Computed values

Calculations on Ca8La8Fe8Sn7AsO48 [P1] with r2SCAN+U yield a unit cell volume of 988.8 Å³, a number of atoms in the cell of 80 and a volume per atom of 12.36 Å³.
With r2SCAN+rVV10, we obtain for GeS [Imm2] a unit cell volume (Z = 4) of 191.1 Å³.
Calculations on Rb4OSe [P4/mmm] with SevenNet-0 (machine-learned potential) yield a unit cell volume of 216.4 Å³ and a number of atoms in the cell of 6.
With SevenNet-0 (machine-learned potential), we obtain for In3LiSb2Te2 [P-4m2] a unit cell volume of 281.5 Å³, a number of atoms in the cell of 8 and a volume per atom of 35.19 Å³.
With r²SCAN, we obtain for MoNbSi [Pnma] a unit cell volume (Z = 4) of 185.9 Å³.
Calculations on ordered Ba0.8Sr0.2SnO3 [P4/mmm] with r2SCAN+rVV10 yield a unit cell volume (25 atoms) of 345.8 Å³.
With r2SCAN+D3, we obtain for AlB2-type ScB2 [P6/mmm] a unit cell volume (Z = 1) of 29.76 Å³.
Calculations on Al5IrFe4 [P4/mmm] with GGA-PBEsol yield a unit cell volume of 119.0 Å³, a number of formula units Z of 1 and a volume per atom of 11.90 Å³.